Simulation summary

With SevenNet-0 (machine-learned potential), we obtain for R-Nb2O5 [C2/m] a unit cell volume of 205.7 Å³, a number of formula units Z of 2 and a volume per atom of 14.69 Å³. With DFT (PBEsol), we obtain for Ta2Si [I4/mmm] a unit cell volume (Z = 2) of 97.04 Å³ and a volume per atom of 16.17 Å³.